Computed values

Compound & Symmetry & Method & Result \\
\hline
monoclinic SnZnSbP & Cc & r2SCAN & thermal-expansion term (dE_g/dT)_TE at 300 K -0.07 meV/K; lattice expansion contribution to the zero-point renormalization of the band gap -20 meV; thermal expansion (TE) correction to the static-lattice bandgap at 300 K -31 meV \\
monoclinic Zn11YGe & C2/m & r2SCAN & Drude plasma frequency 5.40 eV; √⟨v_F²⟩ 8.39 ×10⁵ m/s; bulk resistivity × electron mean free path 15.3 ×10⁻¹⁶ Ω m²; lowest Drude plasma frequency 4.76 eV; maximum Drude plasma frequency 6.31 eV; resistivity scaling figure of merit ρλ for the best axis 11.9 ×10⁻¹⁶ Ω m² \\